First-principles data

crystal  symmetry  method  result
tetragonal InGaBi  I4mm, #107  r2SCAN+rVV10  electrons per atom (filled shells, In 5s) 1.4; band centre from the Fermi level (filled shells, In 5s) -4.43 eV; electrons per atom (filled shells, In 5p) 1.6; band centre from the Fermi level (filled shells, In 5p) -3.99 eV; electrons per atom (filled shells, Ga 4s) 1.5; band centre from the Fermi level (filled shells, Ga 4s) -5.09 eV
orthorhombic SrYZn₁₀  Pmmm, #47  r²SCAN  electrons per atom (filled shells, Y 4d) 2.9; band centre from the Fermi level (filled shells, Y 4d) -2.11 eV; electrons per atom (filled shells, Zn 3d) 10; band centre from the Fermi level (filled shells, Zn 3d) -7.65 eV
Ba2YNbO6  Fm-3m  r²SCAN  electrons per atom (filled shells, O 2p) 5.1; band centre from the valence band top (filled shells, O 2p) -1.66 eV
monoclinic CaLaY₂As₄  P2/m, #10  r2SCAN+rVV10  electrons per atom (filled shells, La 5d) 2.0; electrons per atom (filled shells, La 4f) 0.2; band centre from the Fermi level (filled shells, La 4f) -0.87 eV; electrons per atom (filled shells, Y 4d) 1.9; electrons per atom (filled shells, As 4s) 1.6; band centre from the Fermi level (filled shells, As 4s) -9.42 eV
C4H5N3O4S  P21/c  r2SCAN+rVV10  electrons per atom (filled shells, N 2p) 3.6; band centre from the valence band top (filled shells, N 2p) -5.55 eV; electrons per atom (filled shells, S 3p) 3.8; band centre from the valence band top (filled shells, S 3p) -3.76 eV
monoclinic Gd₂AlGe₆  C2/m, #12  r²SCAN  electrons per atom (filled shells, Ge 4s) 1.3; band centre from the Fermi level (filled shells, Ge 4s) -8.98 eV; electrons per atom (filled shells, Ge 4p) 2.7; band centre from the Fermi level (filled shells, Ge 4p) -3.62 eV
orthorhombic Sr₂CoPdAs₄  Amm2, #38  r²SCAN  electrons per atom (filled shells, As 4p) 3.9; band centre from the Fermi level (filled shells, As 4p) -3.35 eV
orthorhombic V₃Ru₃Rh₂  Pmmm, #47  r²SCAN  electrons per atom (filled shells, V 3d) 3.8; band centre from the Fermi level (filled shells, V 3d) -2.11 eV; electrons per atom (filled shells, Ru 4d) 7.3; band centre from the Fermi level (filled shells, Ru 4d) -2.90 eV; electrons per atom (filled shells, Rh 4d) 8.2; band centre from the Fermi level (filled shells, Rh 4d) -3.20 eV
orthorhombic Ca₃InP₃  Pnma, #62  r²SCAN  electrons per atom (filled shells, In 5s) 1.0; band centre from the valence band top (filled shells, In 5s) -6.63 eV; electrons per atom (filled shells, In 5p) 2.0; electrons per atom (filled shells, P 3p) 4.6; band centre from the valence band top (filled shells, P 3p) -1.78 eV
tetragonal PuMn₂Si₂  I4/mmm, #139  r²SCAN  electrons per atom (filled shells, Pu 6d) 2.8; band centre from the Fermi level (filled shells, Pu 6d) -3.29 eV; electrons per atom (filled shells, Pu 5f) 5.3; band centre from the Fermi level (filled shells, Pu 5f) -1.23 eV; electrons per atom (filled shells, Mn 3d) 5.6; band centre from the Fermi level (filled shells, Mn 3d) -2.86 eV
monoclinic C₁₀H₁₆MnO₉S  P2₁, #4  r2SCAN+rVV10  electrons per atom (filled shells, Mn 3d) 5.2; band centre from the valence band top (filled shells, Mn 3d) -1.59 eV; electrons per atom (filled shells, H 1s) 0.5; band centre from the valence band top (filled shells, H 1s) -7.43 eV; electrons per atom (filled shells, C 2p) 2.6; band centre from the valence band top (filled shells, C 2p) -6.07 eV
tetragonal Ni₄ZnGa₃  P4/mmm, #123  r²SCAN  electrons per atom (filled shells, Ga 4p) 2.6; band centre from the Fermi level (filled shells, Ga 4p) -4.62 eV
YGe  Pnma  r²SCAN  electrons per atom (filled shells, Y 4d) 2.1; band centre from the Fermi level (filled shells, Y 4d) -2.12 eV; electrons per atom (filled shells, Ge 4s) 1.3; band centre from the Fermi level (filled shells, Ge 4s) -8.83 eV; electrons per atom (filled shells, Ge 4p) 2.9; band centre from the Fermi level (filled shells, Ge 4p) -2.83 eV
hexagonal ScAgIn  P6₃/mmc, #194  r²SCAN  electrons per atom (filled shells, In 5p) 2.7; band centre from the Fermi level (filled shells, In 5p) -2.45 eV
monoclinic Y₂NiRhO₆  P2₁/c, #14  r2SCAN+U  electrons per atom (filled shells, O 2p) 5.0; band centre from the Fermi level (filled shells, O 2p) -3.38 eV
monoclinic InSAt  P2₁/c, #14  r2SCAN+rVV10  electrons per atom (filled shells, In 5s) 1.0; band centre from the valence band top (filled shells, In 5s) -5.96 eV; electrons per atom (filled shells, In 5p) 1.5; electrons per atom (filled shells, S 3p) 4.6; band centre from the valence band top (filled shells, S 3p) -2.78 eV; electrons per atom (filled shells, At 6p) 5.2